According to r2SCAN meta-GGA, tetragonal Ca₂Ni₃IrSi₄ (P4̄m2, #115) has a Ca 3d partial density of states at the Fermi level per eV per Ca atom of 0.30, a Ni 3d partial density of states at the Fermi level per eV per Ni atom of 0.35, an Ir 5d partial density of states at the Fermi level per eV per Ir atom of 0.35 and a Si 3p partial density of states at the Fermi level per eV per Si atom of 0.30.